At the Boltzmann equation in r2SCAN+rVV10 level, MgP2Zn2 in P-3m1 shows a ratio of coherence conductivity κc to total lattice thermal conductivity κL at room temperature (BTE with the r2SCAN functional) of 5.00 %, a ratio of maximum to minimum directional lattice thermal conductivity at room temperature from the Boltzmann transport equation with the r2SCAN functional of 1.42, a lattice contribution to the thermal conductivity along the least conducting axis at room temperature, calculated by solving the BTE with the r²SCAN functional of 3.06 W/m·K, an average relative linewidth ⟨Γ/ω⟩ at room temperature from the r2SCAN phonon Boltzmann equation of 4.20 % and a r²SCAN+rVV10 κl,avg at room temperature of 3.92 W/m·K. At the r2SCAN meta-GGA level, IrPdZr4 in P4/mcc shows a colour parameter L* of 81, a color coordinate a* of 1, a CIELAB b* (+ yellow, − blue) of 7 and a metric chroma C*ab of 7.